CaHf$_{15}$O$_{31}$ in P1 by r2SCAN meta-GGA => unit-cell volume (Z = 1) 540.0 Å³
Ge$_2$Si$_5$Sn in Pm by MACE-MPA-0 (machine-learned potential) => unit-cell volume 181.8 Å³, number of formula units Z 1
Co$_3$N$_4$Ti$_2$Y in P1 by r2SCAN meta-GGA => unit-cell volume (Z = 8) 890.4 Å³, volume per atom 11.13 Å³
LaRh$_2$Zr$_2$ in I4/mmm by r2SCAN meta-GGA => unit-cell volume (Z = 2) 226.9 Å³, volume per atom 22.69 Å³
ordered ZnS$_{0.75}$Se$_{0.25}$ in Pm by PET-OMAD-S (machine-learned potential) => unit-cell volume 159.8 Å³, number of atoms in the cell 8
nickel in Pm$\bar{3}$n by MACE-MPA-0 (machine-learned potential) => unit-cell volume (8 atoms) 89.71 Å³, volume per atom 11.21 Å³
Ag$_2$HgNpO$_6$ in P$\bar{1}$ by r2SCAN meta-GGA => unit-cell volume 157.0 Å³, number of formula units Z 1
La$_3$NaS$_4$ in Pm$\bar{3}$m by r2SCAN+rVV10 => unit-cell volume 198.9 Å³, number of atoms in the cell 8